According to r²SCAN+rVV10, TlBiXeO2 (#63) has a density of 6.75 g/cm³ and a cohesive energy of 2.98 eV/atom.